First-principles data

Calculations on Ag2InAlSe4 in Ama2 with MACE-MPA-0 (machine-learned potential) yield a unit cell volume (32 atoms) of 870.8 Å³ and a volume per atom of 27.21 Å³.